[r2SCAN] monoclinic Al2Ag2Se3S (C2, #5): volume of the conventional unit cell = 378.9 Å³, number of formula units Z = 2